ZnO, Ag–S defect pair (Ag_Zn–S_O) by DFT (r2SCAN) → lowest obtained energy ΔE_min at 3.23 Å defect spacing and charge -1, measured from the closest-pair configuration 0.02 eV, lowest obtained energy ΔE_min at 3.79 Å defect spacing and charge -1, measured from the closest-pair configuration 0.12 eV, lowest obtained energy ΔE_min at 4.57 Å defect spacing and charge -1, measured from the closest-pair configuration 0.21 eV
rutile SnO2, N–Nb defect pair (N_O–Nb_Sn) by DFT (r2SCAN) → lowest obtained energy ΔE_min at 3.61 Å defect spacing and charge 0, measured from the closest-pair configuration 0.58 eV, lowest obtained energy ΔE_min at 3.81 Å defect spacing and charge 0, measured from the closest-pair configuration 0.46 eV, lowest obtained energy ΔE_min at 4.26 Å defect spacing and charge 0, measured from the closest-pair configuration 0.60 eV, lowest obtained energy ΔE_min at 4.67 Å defect spacing and charge 0, measured from the closest-pair configuration 0.53 eV, lowest obtained energy ΔE_min at 4.83 Å defect spacing and charge 0, measured from the closest-pair configuration 0.60 eV
wurtzite AlN (space group P63mc), Y on Al's site next to Zn on Al's site by DFT (r2SCAN) → lowest obtained energy ΔE_min at 4.37 Å defect spacing and charge -1, measured from the closest-pair configuration 0.01 eV
monoclinic HfO2 (space group P21/c), N–Sn defect pair (N_O–Sn_Hf) by DFT (r2SCAN) → lowest obtained energy ΔE_min at 3.84 Å defect spacing and charge -1, measured from the closest-pair configuration 0.28 eV, lowest obtained energy ΔE_min at 4.02 Å defect spacing and charge -1, measured from the closest-pair configuration 0.31 eV, lowest obtained energy ΔE_min at 4.24 Å defect spacing and charge -1, measured from the closest-pair configuration 0.26 eV, lowest obtained energy ΔE_min at 4.36 Å defect spacing and charge -1, measured from the closest-pair configuration 0.27 eV, lowest obtained energy ΔE_min at 4.45 Å defect spacing and charge -1, measured from the closest-pair configuration 0.30 eV, lowest obtained energy ΔE_min at 4.49 Å defect spacing and charge -1, measured from the closest-pair configuration 0.28 eV